LaAlSi (P-6m2, No. 187) by PET-OMAD-S (machine-learned potential) -> volume of the conventional unit cell 66.77 Å³, number of atoms in the cell 3, volume per atom 22.26 Å³